First-principles data

1. hexagonal HSeU (P-6m2, no. 187): r²SCAN H-site V<sub>zz</sub> -0.48 ×10²¹ V/m², asymmetry parameter of the electric field gradient at H 0.01, magnitude of e²qQ/h at the H site 0.033 MHz, highest-frequency H NQR line 0.025 MHz, Se-site V<sub>zz</sub> 4.29 ×10²¹ V/m², asymmetry parameter of the electric field gradient at Se 0.13